Calculated properties

crystal  space group  method  result
Li2ScSbS4  C2/m  MACE-MPA-0 (machine-learned potential)  volume of the unit cell 310.5 Å³; number of atoms in the cell 16
Hg2SbF7  C2  r2SCAN+D4  volume of the unit cell (Z = 4) 723.6 Å³